We ran r²SCAN on tetragonal Zn$_2$Pd$_5$Ca$_3$ (space group P4/mbm, No. 127) and found that its real part of the relative permittivity at 633 nm is -5.1 and its absorptive part ε$_2$ of the complex permittivity for 633 nm light is 13. We ran r²SCAN on LaAuAl (space group P-6m2) and found that its real part of the relative permittivity at 633 nm is -1.4 and its absorptive part ε$_2$ of the complex permittivity for 633 nm light is 13. When tetragonal Pd$_{12}$Y$_3$Sb (space group P4/mmm, No. 123) is calculated with r²SCAN, the real part of the relative permittivity at 633 nm is 7.2 and the absorptive part ε$_2$ of the complex permittivity for 633 nm light is 18. When Y2Pd3GaAl4 (space group P-4m2) is calculated with r²SCAN, the real part of the relative permittivity at 633 nm is -9.5 and the absorptive part ε$_2$ of the complex permittivity for 633 nm light is 11.